First-principles data

We ran r²SCAN on Y2IrPdAl4 (Amm2) and found that its E_above_hull is 28 meV/atom, its cohesive energy per atom is 5.11 eV atom⁻¹, its DOS at the Fermi level is 0.58 per eV per atom, its Sommerfeld constant without mass enhancement is 10.88 mJ/(mol K²), its density is 6.37 g cm⁻³ and its spin-orbit-corrected formation energy per atom is -0.882 eV atom⁻¹.
When Pu2Pd2In (P4/mbm) is calculated with r²SCAN, the E_above_hull is 0.0 meV/atom, the cohesive energy per atom is 4.10 eV atom⁻¹, the DOS at the Fermi level is 1.07 per eV per atom, the Sommerfeld constant without mass enhancement is 12.55 mJ/(mol K²), the density is 11.82 g cm⁻³ and the spin-orbit-corrected formation energy per atom is -0.669 eV atom⁻¹.
We ran r²SCAN on Pd5Ag3 (Fmmm) and found that its E_above_hull is 10 meV/atom, its cohesive energy per atom is 3.69 eV atom⁻¹, its DOS at the Fermi level is 0.63 per eV per atom, its Sommerfeld constant without mass enhancement is 11.84 mJ/(mol K²) and its density is 11.3 g cm⁻³.
When La3Zn2In2 (C2/m) is calculated with r²SCAN, the E_above_hull is 61 meV/atom, the cohesive energy per atom is 3.28 eV atom⁻¹, the DOS at the Fermi level is 0.87 per eV per atom, the Sommerfeld constant without mass enhancement is 14.35 mJ/(mol K²) and the density is 6.47 g cm⁻³.
We ran r²SCAN on CaGaSn (P6_3/mmc) and found that its E_above_hull is 0.0 meV/atom, its cohesive energy per atom is 3.32 eV atom⁻¹, its DOS at the Fermi level is 0.10 per eV per atom, its Sommerfeld constant without mass enhancement is 0.69 mJ/(mol K²), its density is 4.95 g cm⁻³ and its spin-orbit-corrected formation energy per atom is -0.596 eV atom⁻¹.
When YMn12C6 (R-3m) is calculated with r²SCAN, the E_above_hull is 158 meV/atom, the cohesive energy per atom is 4.64 eV atom⁻¹, the DOS at the Fermi level is 0.39 per eV per atom, the Sommerfeld constant without mass enhancement is 17.5 mJ/(mol K²) and the density is 7.03 g cm⁻³.
When Fe14AlSi (P4/mmm) is calculated with r²SCAN, the E_above_hull is 11 meV/atom, the cohesive energy per atom is 4.70 eV atom⁻¹, the DOS at the Fermi level is 0.53 per eV per atom, the Sommerfeld constant without mass enhancement is 20.0 mJ/(mol K²) and the density is 7.41 g cm⁻³.
When NbAu8 (I4/mmm) is calculated with r²SCAN, the E_above_hull is 86 meV/atom, the cohesive energy per atom is 3.73 eV atom⁻¹, the DOS at the Fermi level is 0.54 per eV per atom, the Sommerfeld constant without mass enhancement is 11.43 mJ/(mol K²), the density is 17.47 g cm⁻³ and the spin-orbit-corrected formation energy per atom is 0.014 eV atom⁻¹.
When Pd8AlP2 (C2/m) is calculated with r²SCAN, the E_above_hull is 50 meV/atom, the cohesive energy per atom is 4.49 eV atom⁻¹, the DOS at the Fermi level is 0.32 per eV per atom, the Sommerfeld constant without mass enhancement is 8.4 mJ/(mol K²) and the density is 9.64 g cm⁻³.
When Sc3GeSe2 (Immm) is calculated with r²SCAN, the E_above_hull is 0.0 meV/atom, the cohesive energy per atom is 5.11 eV atom⁻¹, the DOS at the Fermi level is 0.31 per eV per atom, the Sommerfeld constant without mass enhancement is 4.44 mJ/(mol K²) and the density is 4.90 g cm⁻³.
When Sr2Sc2Sb2S (I4/mmm) is calculated with r2SCAN+rVV10, the E_above_hull is 96 meV/atom, the cohesive energy per atom is 4.40 eV atom⁻¹, the DOS at the Fermi level is 0.72 per eV per atom, the Sommerfeld constant without mass enhancement is 11.97 mJ/(mol K²), the density is 4.54 g cm⁻³ and the spin-orbit-corrected formation energy per atom is -1.401 eV atom⁻¹.
We ran r2SCAN+U on AgCo(SO4)2 (C2/m) and found that its E_above_hull is 5 meV/atom, its DOS at the Fermi level is 0.09 per eV per atom, its Sommerfeld constant without mass enhancement is 2.5 mJ/(mol K²) and its density is 4.05 g cm⁻³.